Computed values

PbSbO2F (P21/m) by PBEsol => frequency of the lowest Γ-point optical mode (negative values denote imaginary frequencies) 43.28 1/cm, mean electronic dielectric constant ε∞ 4.725, direction-averaged n(0) 2.174
Au1 Pt5 (#123), (001) biaxial strain, ε = +1.2% by PBEsol => frequency of the lowest Γ-point optical mode (negative values denote imaginary frequencies) 49.81 1/cm